Simulation summary

| crystal | symmetry | system | method | remark | result |
|---|---|---|---|---|---|
| Gd2Ge2O7 (gadolinium pyrogermanate) | P1, #1 | - | r²SCAN | - | nearest neighbours (Ge–O) 1.71 Å; nearest neighbours (Gd–O) 2.22 Å |
| Ru2PtAl3 | Cmmm | - | HSE | - | calculated band gap 0.00 eV |
| TiVSn2S8 | P-3m1 | -2.4% biaxial strain in the (0001) plane | HSE06+D3(BJ) | - | net magnetic moment 0.08 μB per atom |
| Ni3Li2AsO8 | R-3, #148 | for T = 300 K | r2SCAN+U | - | lattice thermal conductivity within one 100 nm grain (a) 11 W/(m K); lattice thermal conductivity within one 100 nm grain (b) 11 W/(m K); lattice thermal conductivity within one 100 nm grain (c) 14 W/(m K) |
| InZr2As | R3m, #160 | - | HSE | without LO-TO splitting | highest zone-center phonon frequency 279 cm⁻¹ |
| SnHfS4 | P2/m, #10 | for T = 600 K | r2SCAN+rVV10 | - | lattice thermal conductivity within one 100 nm grain (a) 1.7 W/(m K); lattice thermal conductivity within one 100 nm grain (b) 3.1 W/(m K); lattice thermal conductivity within one 100 nm grain (c) 0.49 W/(m K) |
| thortveitite (scandium disilicate) | - | neutral silicon vacancy (V_Si), silicon-rich environment | r²SCAN | - | change of net moment 0.0 μB |
| PtRbAtO6 | P312, #149 | - | r²SCAN | - | electron density of states mass 3.0 m_e; effective density of conduction states at 300 K 1.3e+20 per cm³; distance to the next conduction band 1.98 eV; hole mass 4.7 m_e; hole density of states mass 12 m_e; effective density of valence states at 300 K 9.8e+20 per cm³ |
| PtCoBiO6 | P-31c, #163 | - | r2SCAN+U | - | nearest neighbours (Co–O) 1.89 Å; nearest neighbours (Pt–O) 1.97 Å; nearest neighbours (Bi–O) 2.21 Å |
| In8CoMg2 | P4/mmm, #123 | - | r²SCAN | - | plasma frequency 4.65 eV; rms Fermi velocity 7.16 ×10⁵ m/s; resistivity times mean free path 17.6 ×10⁻¹⁶ Ω m²; lowest plasma frequency 3.52 eV; highest plasma frequency 5.12 eV; resistivity times mean free path along best axis 15.1 ×10⁻¹⁶ Ω m² |
| Sc7ZrSi | Fmm2, #42 | - | GGA-PBEsol | - | volume 21.6 Å³ per atom |
| GaAlBi2 | I-42d | - | r2SCAN+rVV10 | - | bulk modulus 45 GPa |
| Ag2YSr2 | P4/mbm, #127 | - | r²SCAN | - | nearest neighbours (Ag–Ag) 2.92 Å; nearest neighbours (Y–Ag) 3.21 Å; nearest neighbours (Sr–Ag) 3.33 Å |
| Pt3PdCa4 | P4/mmm, #123 | - | r²SCAN | - | elastic constant (C11) 117 GPa; elastic constant (C12) 44.9 GPa; elastic constant (C13) 63.0 GPa; elastic constant (C33) 97.9 GPa; elastic constant (C44) 35.8 GPa; elastic constant (C66) 18.4 GPa |
| P3121 Te(10-10) on Pbcm PbO(100) | - | - | r2SCAN+rVV10 | - | work of separation 0.30 J/m²; shortest distance across 3.62 Å; interface dipole 0.24 eV |
| Li3In3SiTe4Se4 | P-4 | (110) surface | r2SCAN+rVV10 | - | surface energy 0.48 J/m² |
| RuIrW2 | Cmmm, #65 | - | r²SCAN | doubtful | mean Fermi velocity 5.700 10⁵ m/s |
| RbCo(SO4)2 | P-1 | - | r2SCAN+U | - | field gradient Vzz (Rb) 4.10 ×10²¹ V/m²; field gradient's asymmetry (Rb) 0.03; quadrupole coupling size (Rb) 13.2 MHz; highest NQR line (Rb) 6.62 MHz; field gradient Vzz (Co) 17.9 ×10²¹ V/m²; field gradient's asymmetry (Co) 0.23 |
| Mg2GeO4 (magnesium orthogermanate) | Fd-3m, #227 | substitutional nitrogen on the oxygen site (N_O), at the allowed chemical potentials that minimize its formation energy | r2SCAN with HSE06 band edges | - | formation energy with Fermi level in mid gap 3.15 eV |
| PtRuO4 | I41md | - | r²SCAN | - | field gradient Vzz (Ru) 12.3 ×10²¹ V/m²; field gradient's asymmetry (Ru) 0.48; quadrupole coupling size (Ru) 137 MHz; highest NQR line (Ru) 39.4 MHz |
| Bi3Ba7O2 | I4/mmm, #139 | - | r2SCAN+rVV10 | - | mean interband ε2 from 800 to 2500 nm 3.5 |
| CsK2Ag3Bi2 | R-3m | - | r2SCAN+rVV10 shifted to the HSE06 gap | - | refractive index at 589 nm (across c) 3.94; refractive index at 589 nm (along c) 4.91 |
| Ga2Sr3Sb4 | C2/c, #15 | - | HSE | - | calculated band gap 0.50 eV |
| CuAgCaCl4 | P2_1, #4 | - | r²SCAN | - | volume 24.1 Å³ per atom |
| Ti4Mn2Rh4Au2Al3Ga | Fmm2 | -3% uniaxial strain along [010] | GGA-PBEsol | - | density of states within about 0.4 eV of the Fermi level 0.477 states/eV per atom; uniaxial stress, positive in tension -4.561 GPa |
| PuHg3O2F6 | Cmmm, #65 | - | r2SCAN+rVV10 | - | hole mass (along b) 1.9 m_e; hole mass (along a) 2.1 m_e; hole mass (along c) 12 m_e |
| Au2Cu2Pd3 | C2/m, #12 | - | r²SCAN | - | states at Fermi level with spin-orbit coupling 0.35 per eV per atom |
| AuV4C2P | P-6m2, #187 | - | r²SCAN | - | density of states within about 0.2 eV of the Fermi level 0.664 states/eV per atom |
| CsK2InO3 | C2/m | - | r²SCAN | - | mean Bader basin volume (Cs) 34.4 Å³; mean Bader basin volume (K) 21.0 Å³; mean Bader basin volume (In) 16.6 Å³; mean Bader basin volume (O) 19.9 Å³ |
| rhombohedral Al2O3(01-12)/orthorhombic InPO4(010) heterojunction | - | - | r2SCAN+rVV10 with HSE06 band edges | - | valence offset (film less substrate) 2.00 eV; conduction offset (film less substrate) 5.66 eV |
| Mo4VSi10 | I4/mmm, #139 | substitutional arsenic on the silicon site (As_Si) (site 1 of 5), 10% As substitution | r²SCAN | - | density of states within about 0.4 eV of the Fermi level 0.146 states/eV per atom |
| C6H6O4 | P21/m | - | r2SCAN+rVV10 shifted to the HSE06 gap | - | refractive index at 589 nm (along b) 1.53; refractive index at 589 nm (at 38° from c) 1.66; refractive index at 589 nm (at 40° from a) 1.79 |